Computed values

| Crystal | Symmetry | Method | m_e* [m₀] |
|---|---|---|---|
| C14H8Br2F2O2 | P2_1/c | r²SCAN+rVV10 | 3.50 |